First-principles data

Mg2CdHgTe4 (I-4) / BEEF-vdW / lowest optical phonon at the zone centre (negative if imaginary) 31.02 cm⁻¹